Simulation summary

compound	space group	system	theory	defect formation enthalpy ΔHf [eV]
AgNiSr3	P-1, #2	neutral B interstitial, 30-atom cell, from the pure elements	r2SCAN	-0.2